Computed values

compound, functional, remark, result
"HfPdSn(110) [F-43m]/ZrSiO4(100) [I4_1/amd], coincidence cell 3", r2SCAN+rVV10, -, work of separation 1.85 J/m²; shortest distance across 2.05 Å; interface dipole 0.314 eV
TiSi2(010) [Cmcm]/CuAl(11-2) [C2/m], r2SCAN+rVV10, -, work of separation 2.81 J/m²; shortest distance across 2.27 Å; contact potential -0.19 eV
BaF2(111) [Fm-3m]/K2SO4(100) [Pnma], r2SCAN+rVV10, -, work of separation 0.303 J/m²; shortest distance across 2.42 Å; interface dipole 0.595 eV
ScAlN2(110) [Pmc2_1] [wurtzite (10-10)]/AgSbF6(110) [Ia-3], r2SCAN+rVV10, -, work of separation 1.23 J/m²; shortest distance across 1.89 Å; interface dipole -2.44 eV
SrSiO3(10-1) [C2/c]/Ge2Sb2Te5(0001) [P-3m1], r2SCAN+rVV10, -, work of separation 0.295 J/m²; shortest distance across 2.96 Å; interface dipole -0.0537 eV
LiPb(01-12) [R-3m]/KZnF3(110) [Pm-3m], r2SCAN+rVV10, this method failed a lab check: work of separation, work of separation 0.690 J/m²
"K2O(110) [Fm-3m]/HfSe3(001) [P2_1/m], coincidence cell 2", r2SCAN+rVV10, -, work of separation 0.606 J/m²; shortest distance across 3.32 Å; interface dipole -2.71 eV
P212121 GeF2(011) on Fm-3m Xe(110), r2SCAN+rVV10, -, work of separation 0.11 J/m²; shortest distance across 3.42 Å; interface dipole 0.16 eV
Sr2ZnN2(001) [I4/mmm]/InGa3N4(010) [Cm] [wurtzite (11-20)], r2SCAN+rVV10, -, work of separation 2.13 J/m²; shortest distance across 2.12 Å; interface dipole -4.22 eV
"MgGeP2(110) [I-42d]/ZnSiAs2(110) [I-42d], coincidence cell 2", r2SCAN+rVV10, -, work of separation 1.15 J/m²; shortest distance across 2.23 Å; interface dipole -0.15 eV
PdS2(001) [Pbca]/BaTiO3(100) [Amm2], r2SCAN+rVV10, -, work of separation 0.752 J/m²; shortest distance across 2.68 Å; interface dipole -0.612 eV
Fm-3m Ag(100) on Pa-3 CuS2(100), r2SCAN+rVV10, -, work of separation 1.20 J/m²; shortest distance across 2.57 Å; contact potential -0.967 eV
Si(100) [Fd-3m]/SrAl4O7(110) [C2/c], r2SCAN+rVV10, -, work of separation 2.03 J/m²; shortest distance across 1.72 Å; interface dipole 2.16 eV
TiO2(100) [P4_2/mnm]/ZnSe2(100) [Pa-3], r2SCAN+rVV10, -, work of separation 0.52 J/m²; shortest distance across 2.12 Å; interface dipole 0.44 eV
YAg(111) [Pm-3m]/Ga2O3(0001) [R-3c], r2SCAN+rVV10, this method failed a lab check: work of separation, work of separation 3.75 J/m²
"Mg(0001) [P6_3/mmc]/TaB2(0001) [P6/mmm], coincidence cell 3", r2SCAN+rVV10, -, work of separation 3.01 J/m²; shortest distance across 2.96 Å; contact potential -1.06 eV
Ba2OTe(001) [P4/nmm]/ZnO(10-10) [P6_3mc], r2SCAN+rVV10, -, work of separation 1.25 J/m²; shortest distance across 2.57 Å; interface dipole -1.31 eV
TlBiS2(01-12) [R-3m]/Pb2ZrTiO6(110) [I4mm] [perovskite (100)], r2SCAN+rVV10, -, work of separation 1.07 J/m²; shortest distance across 2.55 Å; interface dipole 0.44 eV
Ca(111) [Fm-3m]/InGaO3(0001) [P6_3/mmc], r2SCAN+rVV10, this method failed a lab check: work of separation, work of separation 3.42 J/m²
Cu(001) on Zr-ended ZrB2(0001) (aluminium diboride structure), r2SCAN+rVV10, -, work of separation 4.03 J/m²; work of adhesion (at most twice the metal's surface energy) 4.03 J/m²; contact angle 6 degrees; spacing 2.38 Å
SiTe2(01-11) [P-3m1]/Ta3S2(010) [Aem2], r2SCAN+rVV10, -, work of separation 0.303 J/m²; shortest distance across 3.53 Å; contact potential -0.222 eV
Fm-3m PbSe(111) on P63/mmc BN(0001), r2SCAN+rVV10, -, work of separation 0.22 J/m²; shortest distance across 3.37 Å; interface dipole 0.28 eV
TaO2(100) [P4_2/mnm]/PtO2(100) [Pnnm], r2SCAN+rVV10, this method failed a lab check: work of separation, work of separation 3.31 J/m²
R-3m Sb(01-15) on Pnma Ir2Si(001), r2SCAN+rVV10, -, work of separation 2.13 J/m²; shortest distance across 2.59 Å; contact potential -0.928 eV